First-principles data

Q: What does r²SCAN give for Pd2Ge (P4/nmm)?
A: The cell volume (6 atoms) is 92.84 Å³.

Task: estimate the PET-OMAD-S (machine-learned potential) result for orthorhombic Sc₃Lu₂N₅ (Immm, orthorhombic).
Answer: cell volume (20 atoms) 235.4 Å³ and volume per atom 11.77 Å³